First-principles data

We ran PBEsol on ordered Ba1.5Sr0.5SnTe3 in Cm and found that its cell volume (24 atoms) is 897.8 Å³ and its volume per atom is 37.41 Å³.

When PtSnTe in Pca21 is calculated with PET-OMAD-S (machine-learned potential), the unit-cell volume is 274.9 Å³ and the number of atoms in the cell is 12.

When In3Ga3PAs5 in R3 is calculated with r²SCAN, the unit-cell volume (hexagonal axes) is 904.8 Å³, the number of atoms in the cell is 36 and the volume per atom is 25.13 Å³.

We ran r²SCAN on ordered CaGa0.5Al0.5 in P4/mmm and found that its unit cell volume is 99.68 Å³ and its number of atoms in the cell is 4.

When HfPd5 in Cmmm is calculated with MACE-MPA-0 (machine-learned potential), the volume of the unit cell (12 atoms) is 192.9 Å³ and the volume per atom is 16.07 Å³.

When hafnium monosilicide (HfSi) in Cmmm is calculated with PBEsol, the conventional cell volume (4 atoms) is 67.74 Å³ and the volume per atom is 16.93 Å³.

We ran r²SCAN on S3 Sc5 Si2 in C2/m and found that its volume of the unit cell (20 atoms) is 378.0 Å³.

When dititanium carbide (Ti2C) in P-3m1 is calculated with r²SCAN, the cell volume V is 39.84 Å³ and the number of atoms in the cell is 3.

When Ag1 Cr1 F6 in P-1 is calculated with r2SCAN+U, the volume of the unit cell (8 atoms) is 103.2 Å³.

When Co11 Li21 O32 in C2 is calculated with r2SCAN+U, the unit-cell volume is 1021 Å³ and the number of atoms in the cell is 128.

When C2 P2 Ta3 Ti1 in P3m1 is calculated with optPBE-vdW, the unit cell volume (Z = 1) is 108.1 Å³.

When WC-type NbN in P-6m2 is calculated with SevenNet-0 (machine-learned potential), the cell volume is 22.18 Å³ and the number of formula units Z is 1.

When C6H5Ag2BrO5S in P21/c is calculated with r2SCAN+rVV10, the unit cell volume is 947.2 Å³ and the number of formula units Z is 4.

When FeSn2C6P6 in P-31m is calculated with LDA, the unit cell volume is 293.7 Å³ and the number of atoms in the cell is 15.

When Be1 Se2 Zn1 in I-42d is calculated with r²SCAN, the cell volume V (16 atoms) is 316.2 Å³.

We ran PET-OMat-S (machine-learned potential) on Co1 Ir1 Ni1 Ru1 Si8 in P2/m and found that its unit cell volume is 171.3 Å³, its number of atoms in the cell is 12 and its volume per atom is 14.28 Å³.

We ran PET-MAD-S 1.6 (machine-learned potential) on Lu2PdPtSi2 in Pc and found that its cell volume V is 227.3 Å³ and its number of formula units Z is 2.

We ran HSE06 on Mg1 Se2 Zn1 in P1 and found that its unit-cell volume is 197.5 Å³ and its number of formula units Z is 2.

When Ag1 Pd4 Pt4 Zn1 in C2/m is calculated with r²SCAN, the conventional cell volume (20 atoms) is 302.1 Å³ and the volume per atom is 15.10 Å³.

When Au2 Ti1 Zn1 in P4/mmm is calculated with r²SCAN, the cell volume (4 atoms) is 66.76 Å³.

We ran TPSS on Ti4WRu in P4/mmm and found that its unit cell volume is 93.51 Å³ and its number of formula units Z is 1.

We ran PBEsol on Ni7 Re1 in Fm-3m and found that its unit-cell volume (Z = 4) is 348.8 Å³.

We ran PET-OMat-S (machine-learned potential) on Au1 Pd1 Si4 in P4/mmm and found that its unit cell volume (6 atoms) is 104.4 Å³.

We ran MS0 on magnesium metastannate (MgSnO3) in Cmcm and found that its unit-cell volume (Z = 4) is 216.9 Å³.